When orthorhombic iron diiodide [Pnnm, orthorhombic] is calculated with r²SCAN, the net moment is 0.00 μB/formula unit.
When triclinic rubidium diselenite [P1, triclinic] is calculated with HSE06+D3, the net moment is 0.00 μB/formula unit.
We ran r²SCAN on triclinic Al3GaCuLi3Ge8N16 [P1, triclinic] and found that its net moment is 0.00 μB/formula unit.
When monoclinic actinium nickel manganese oxide (Ac2NiMnO6) [C2/m, monoclinic] is calculated with r2SCAN+U, the net moment is 5.0 μB/formula unit.
We ran r²SCAN on hexagonal zirconium nickel silicide (ZrNi6Si6) [P6/mmm, hexagonal] and found that its net moment is 0.00 μB/formula unit.
When orthorhombic Fe-Co-Pd compound Fe2CoPd [Cmcm, orthorhombic] is calculated with PBE (remark: another spin order may be lower), the net moment is 7.41 μB/formula unit.
When NaMnBi [P4/nmm] is calculated with HSE06, the net moment is 0.00 μB/formula unit.
We ran PBEsol on MnVAsSb [P3m1] (remark: another spin order may be lower) and found that its net moment is 3.55 μB/formula unit.
When rhombohedral GaCu3La5Si4BrF [R-3m, rhombohedral] is calculated with r2SCAN+rVV10, the net moment is 0.00 μB/formula unit.
When rhombohedral europium lutetium sulfide (EuLuS2) [R-3m, rhombohedral] is calculated with r²SCAN, the net moment is 0.00 μB/formula unit.
When orthorhombic Y-Mg-In compound YMg2In3 [Pmmm, orthorhombic] is calculated with PBEsol, the net moment is 0.00 μB/formula unit.
When Sr3ZnBi [C2/m] is calculated with r2SCAN+rVV10, the net moment is 0.00 μB/formula unit.
When perovskite gadolinium scandium oxide is calculated with r²SCAN (remark: other calculations of this phase find no net moment), the net moment is 7.0 μB/formula unit.
When orthorhombic cesium tantalum telluride (Cs3Ta2Te6) [Cmmm, orthorhombic] is calculated with PBE, the net moment is 0.00 μB/formula unit.
We ran r2SCAN+rVV10 on hexagonal ScY2H3Te3 [P-6m2, hexagonal] and found that its net moment is 0.00 μB/formula unit.
When orthorhombic Hf-V compound Hf3V [Cmcm, orthorhombic] is calculated with r²SCAN, the net moment is 0.00 μB/formula unit.